Simulation summary

DFT-r2SCAN gives TaNi2 on 3C-SiC(001) an interface energy of 1.17 J/m².
DFT-r2SCAN gives the Tb/InAs(001) interface an interface energy of -2.96 J/m².
DFT-r2SCAN gives the Cr3Ga/AlP(001) interface an interface energy of 1.36 J/m².
DFT-r2SCAN predicts that the TiNi/c-BN(001) interface has an interface energy of 2.73 J/m².
DFT-r2SCAN predicts that Lu on Ge(111) has an interface energy of -2.88 J/m².
DFT-r2SCAN gives the Ti2AlN/Cd2SeTe(001) interface an interface energy of -0.812 J/m².
DFT-r2SCAN predicts that Ru2Si on Si(001) has an interface energy of 0.0405 J/m².
DFT-r2SCAN gives the SrSi/AlN(0001) interface an interface energy of 1.58 J/m².
DFT-r2SCAN predicts that TiAl2 on O-terminated diamond(110) has an interface energy of -3.20 J/m².
DFT-r2SCAN gives the Ni2Ge/BAs(110) interface an interface energy of 1.27 J/m².
DFT-r2SCAN gives the CuAl/diamond(110) interface an interface energy of 3.80 J/m².
DFT-r2SCAN predicts that IrSi on AlGaAs2(001) has an interface energy of 1.47 J/m².
DFT-r2SCAN predicts that Mg on Cd2SeTe(001) has an interface energy of -0.811 J/m².
DFT-r2SCAN predicts that the AuPb2/AlN(0001) interface has an interface energy of 2.03 J/m².
DFT-r2SCAN predicts that the TiAl3/diamond(110) interface has an interface energy of 3.39 J/m².
DFT-r2SCAN gives the Ca2In/Ge(110) interface an interface energy of -0.20 J/m².
DFT-r2SCAN predicts that the Cu2Sb/Si(001) interface has an interface energy of 0.73 J/m².
DFT-r2SCAN gives Hf2Si on β-Ga2O3(001) an interface energy of -1.91 J/m².
DFT-r2SCAN gives the Nb5Sb4/c-BN(001) interface an interface energy of 4.45 J/m².
DFT-r2SCAN gives YS on 3C-SiC(110) an interface energy of 2.04 J/m².
DFT-r2SCAN gives V3Pd on ZnS(110) an interface energy of 0.77 J/m².
DFT-r2SCAN predicts that the ScRu/InGaP2(001) interface has an interface energy of -0.70 J/m².
DFT-r2SCAN gives the HfMo2/CdZnTe2(001) interface an interface energy of 0.73 J/m².
DFT-r2SCAN predicts that the PtSb/ZnO(10-10) interface has an interface energy of 1.10 J/m².
DFT-r2SCAN predicts that the RhO2/Si(001) interface has an interface energy of -6.51 J/m².
DFT-r2SCAN predicts that the ZrRuSi/CdZnTe2(001) interface has an interface energy of 0.66 J/m².
DFT-r2SCAN gives V on InAlAs2(001) an interface energy of 0.265 J/m².
DFT-r2SCAN gives NiSi2 on AlGaSb2(001) an interface energy of 0.847 J/m².
DFT-r2SCAN predicts that the ErAs/Cd2SeTe(001) interface has an interface energy of -0.29 J/m².
DFT-r2SCAN predicts that the Er/InAs(001) interface has an interface energy of -2.44 J/m².
DFT-r2SCAN predicts that ErGa2 on Cd2SeTe(001) has an interface energy of -0.24 J/m².
DFT-r2SCAN predicts that α-FeSi2 on SiGe(110) has an interface energy of 1.70 J/m².